Cs$_2$KNbTe$_4$ (I$\bar{4}$2m, No. 121) by r2SCAN+rVV10 => computed energy band gap 1.38 eV
FeAu$_5$ (C2/m, No. 12) by DFT-r2SCAN => plasma frequency 4.20 eV, rms band velocity at the Fermi level 5.31 ×10⁵ m/s, ρλ 16.7 ×10⁻¹⁶ Ω m², ω$_p$,min 3.93 eV, ω$_p$,max 4.45 eV, electrical resistivity times electron mean free path (ρ·λ) for transport along the best axis 15.9 ×10⁻¹⁶ Ω m²
Ba$_2$SnBi$_2$ (Cmc2$_1$, No. 36) by r2SCAN+rVV10 => energy above hull (E$_{hull}$) 36 meV atom⁻¹, E$_{coh}$ 3.48 eV per atom, D$_{calc}$ 6.80 g cm⁻³, DFT+SOC formation energy -0.874 eV per atom
Cu2GaAlS4 (I-4) by DFT-HSE06 => ΔE$_f$ -0.86 eV per atom
CaMoO3 (Pnma) by r2SCAN+U => bulk modulus B 178 GPa
ordered GeSe$_{1.5}$S$_{0.5}$ (Cm, No. 8) by r2SCAN + SOC => intrinsic carrier concentration at 900 K 2.8e+16 cm⁻³
gallium(III) selenite (P6$_3$/m, No. 176), evaluated at temperature T = 600 K by DFT-r2SCAN => cutoff frequency for 50% of the phonon heat transport in 100 nm grains 51 1/cm, cutoff frequency for 90% of the phonon heat transport in 100 nm grains 166 1/cm
TeSe$_4$ (Cc, No. 9) by GW (G₀W₀@r2SCAN) => computed energy band gap 1.30 eV; vs expt.: TeSe4 (amorphous): optical gap = 1.48 eV (film, 298 K, Tauc plot)
MgHgSe2 (P21/m) by r2SCAN+rVV10 => energy above hull (E$_{hull}$) 52 meV atom⁻¹, E$_{coh}$ 2.80 eV per atom, D$_{calc}$ 6.56 g cm⁻³, DFT+SOC formation energy -0.817 eV per atom
TaBSe (R$\bar{3}$m, No. 166) by r2SCAN+rVV10 => shear elastic modulus 52.8 GPa, elastic modulus (E) 130 GPa, Poisson's ratio σ 0.23, D$_{calc}$ 9.97 g cm⁻³, K 62.0 GPa, universal anisotropy index A^U 4.8
IrSbP (P21/c), Ir vacancy by r2SCAN with HSE06 band edges (remark: further charges may be stable) => unpaired electron count at charge 0 1, unpaired electron count at charge -2 1
SnBS3 (P21/c), holes by HSE06 + SOC => Seebeck coefficient S at T = 600 K and doping concentration 1e+18 cm⁻³ 732 uV/K, Seebeck coefficient S at T = 600 K and doping concentration 1e+19 cm⁻³ 534 uV/K, Seebeck coefficient S at T = 600 K and doping concentration 1e+20 cm⁻³ 337 uV/K, Seebeck coefficient S at T = 600 K and doping concentration 1e+21 cm⁻³ 146 uV/K